Computed values

| formula | functional | remark | result |
|---|---|---|---|
| Fm-3m ZrO2(111) on Fm-3m PbS(100) | r2SCAN+rVV10 | - | ideal work of separation 0.515 J m-2; minimum distance across the interface d$_{min}$ 2.61 Å; interface dipole 0.708 eV |
| P63/mmc Cd(10-10) on C2/m Al2O3(100) | r2SCAN+rVV10 | this method failed a lab check: work of separation | ideal work of separation 0.428 J m-2 |
| Cd(0001)/C-ended ζ-Fe2N-type W$_{2}$C(110) interface | r2SCAN+rVV10 | - | ideal work of separation 1.65 J m-2; adhesion work (no more than twice the surface energy of the metal) 0.92 J m-2; contact angle (CA) 0 °; interfacial spacing d 2.22 Å |
| cubic NaBr(100) grown on cubic PbS(100), coincidence cell 2 | r2SCAN+rVV10 | - | ideal work of separation 0.268 J m-2; minimum distance across the interface d$_{min}$ 3.15 Å; interface dipole -0.109 eV |
| bcc Cr(110) grown on B2 VTc(110) | r2SCAN+rVV10 | - | ideal work of separation 6.05 J m-2; minimum distance across the interface d$_{min}$ 2.56 Å; contact potential difference Φ(Cr) − Φ(VTc) -0.193 eV |
| F-43m ZnS(100) on P-4m2 AlInAs2(001) [zincblende (100)] | r2SCAN+rVV10 | - | ideal work of separation 0.66 J m-2; minimum distance across the interface d$_{min}$ 2.43 Å; interface dipole 0.32 eV |
| Pa-3 SrN2O6(110) on Pnma NaMgF3(001), fit 3 | r2SCAN+rVV10 | - | ideal work of separation 0.668 J m-2; minimum distance across the interface d$_{min}$ 2.05 Å; interface dipole 0.214 eV |
| orthorhombic Ni$_{3}$B(011) grown on hexagonal Tb(0001) | r2SCAN+rVV10 | - | ideal work of separation 4.29 J m-2; minimum distance across the interface d$_{min}$ 2.44 Å; contact potential difference Φ(Ni$_{3}$B) − Φ(Tb) 1.50 eV |